[r2SCAN] trigonal ScPd2Ga2Sn in P-3m1, No. 164: heat of formation = -0.6 eV atom⁻¹